Calculated properties

Compound, Space group, Method, Remark, net magnetization [μB/atom]
magnesium molybdenum fluoride MgMoF8, P-3, r2SCAN+rVV10, -, 0.00
sodium calcium technetium oxide Na3Ca2TcO6, C2/m, r2SCAN, -, 0.17
Sn2GeO6, P42/mnm, HSE06, -, 0.00
lanthanum praseodymium gallium oxide LaPr3Ga4O12, Pm, r2SCAN, 4f moments left out, 0.00
Br6CCs7N, R3, r2SCANh, -, 0.00
langasite Ba3Co3O14P2Te, -, r2SCAN+U, -, 0.00
manganese vanadium fluoride MnVF6, P-1, r2SCAN+U, -, 0.75
B2 CoTi, Pm-3m, r2SCAN, -, 0.45
intermetallic CrPd12Pt3, P4/mmm, r2SCAN, -, 0.05
lanthanum titanium chromium boride LaTiCrB6, Imm2, r2SCAN, -, 0.00
Na3ReCl7, Cm, r2SCAN+rVV10, -, 0.00
Ca3Pb4Se7, R3, r2SCAN+rVV10, -, 0.00
intermetallic NiRh2, Immm, r2SCAN, -, 0.56
hexagonal close-packed Lu, -, r2SCAN, -, 0.58
manganese thallium arsenide MnTlAs, P4/nmm, r2SCAN, -, 0.00
Zr3NbN2, Amm2, PBEsol, -, 0.00